Calculated properties

[r²SCAN] orthorhombic TiGeSi (space group Cmcm), (110) facet, Ti-terminated, with Si beneath: mean tensile surface stress (τ11 + τ22)/2 = 1.4 N/m
[r2SCAN+rVV10] trigonal thallium chromium telluride (TlCrTe2) (space group P-3m1), (10-11) facet, terminated by half a layer of Tl, with Te beneath: mean tensile surface stress (τ11 + τ22)/2 = 0.9 N/m
[r²SCAN] orthorhombic lanthanum rhodium boride (La2Rh5B4) (space group Fmmm), (010) facet, terminated by half a layer of La2Rh, with 2 B beneath: mean tensile surface stress (τ11 + τ22)/2 = 1.6 N/m
[r²SCAN] orthorhombic Mg-In compound Mg5In3 (space group Fmmm), (111) facet, terminated by half a layer of In, with Mg, In and Mg beneath: mean tensile surface stress (τ11 + τ22)/2 = 0.9 N/m
[r²SCAN] NiAs-type iron monoantimonide, (10-10) facet, Sb-terminated, with 2 Fe beneath: mean tensile surface stress (τ11 + τ22)/2 = -0.7 N/m
[r²SCAN] CrV3Se6 (space group P-1), (2-11) surface, ending in 3 Se over CrV3: mean tensile surface stress (τ11 + τ22)/2 = 1.2 N/m
[r²SCAN] cubic Au-Zr-Al compound Au2ZrAl (space group Fm-3m), (111) facet, terminated by half a layer of Al, with Au beneath: mean tensile surface stress (τ11 + τ22)/2 = 1.8 N/m
[r²SCAN] hexagonal strontium palladium phosphide (SrPdP) (space group P63/mmc), (0001) facet, terminated by half a layer of Sr, with PdP beneath: mean tensile surface stress (τ11 + τ22)/2 = 0.0 N/m
[r²SCAN] tetragonal lanthanum nickel aluminum germanide (La2NiAl4Ge2) (space group I4/mmm), (001) facet, La-terminated, with Ge beneath: mean tensile surface stress (τ11 + τ22)/2 = -0.4 N/m
[r²SCAN] B2 HfRu (space group Pm-3m), (100) facet, terminated by half a layer of Ru, with Hf beneath: mean tensile surface stress (τ11 + τ22)/2 = 2.4 N/m
[r²SCAN] Bi2GaO5 (space group C2/c), (001) surface, ending in Bi over O: mean tensile surface stress (τ11 + τ22)/2 = 1.4 N/m
[r²SCAN] orthorhombic scandium palladium silicide (ScPdSi) (space group Pnma), (101) facet, ScSi-terminated, with Sc beneath: mean tensile surface stress (τ11 + τ22)/2 = 0.0 N/m
[r²SCAN] pyrite-type rhodium diselenide, (100) facet, Se-terminated, with Rh beneath: mean tensile surface stress (τ11 + τ22)/2 = 2.6 N/m